Simulation summary

[DFT-r2SCAN] Ba4RuIr2O10 (space group Cmc2_1): valence-band effective DOS at 300 K = 3.3e+20 cm^-3, splitting between the top valence band and the next same-spin band = 0.00 eV, E_VBM − E_VBM(opposite spin) = 0.07 eV
[DFT-r2SCAN] La2MgGeO6 (space group R-3), (11-20) surface, ending in O over O and O: E_surf = 1.28 J/m2
[DFT-r2SCAN] Ca3Al2Ge3 (space group Cmcm): Ca 3d contribution to N(EF) in states per eV per Ca atom = 0.055, Al 3p contribution to N(EF) in states per eV per Al atom = 0.028, Ge 4s contribution to N(EF) in states per eV per Ge atom = 0.004, Ge 4p contribution to N(EF) in states per eV per Ge atom = 0.039
[r2SCAN+rVV10] Ca2InBi4 (space group I4/mmm): elastic constant C11 = 84.2 GPa, elastic constant C12 = 24.0 GPa, elastic constant C13 = 31.1 GPa, elastic constant C33 = 52.6 GPa, elastic constant C44 = 15.4 GPa, elastic constant C66 = 9.6 GPa
[r2SCAN+rVV10] CrPSeS3 (space group C2/m): rms displacement u_rms of Cr along [100] at T = 298 K = 0.082 Å, rms displacement of Cr along the b axis at 298 K = 0.087 Å, 298 K rms displacement ⟨u_c²⟩^(1/2) of chromium atoms = 0.113 Å, rms displacement u_rms of P along [100] at T = 298 K = 0.081 Å, rms displacement of P along the b axis at 298 K = 0.095 Å, 298 K rms displacement ⟨u_c²⟩^(1/2) of phosphorus atoms = 0.110 Å
[DFT-r2SCAN] LaFeIrGe2 (space group I-4m2): Fe-projected spin moment magnitude from a calculation with spin-orbit coupling = 2.88 μ_B
[mBEEF] Cd4HgS4Te (space group Cm): calculated bandgap energy = 0.64 eV
[DFT-r2SCAN] Sc2PdGe (space group P2_1/m): elastic constant C11 = 181 GPa, elastic constant C12 = 80.9 GPa, elastic constant C13 = 58.6 GPa, elastic constant C22 = 178 GPa, elastic constant C23 = 81.0 GPa, elastic constant C33 = 133 GPa